Simulation summary

Q: What does rVV10 give for MoHfS$_{2}$Te$_{2}$ (space group #164)?
A: The conventional cell volume (Z = 1) is 150.1 Å³.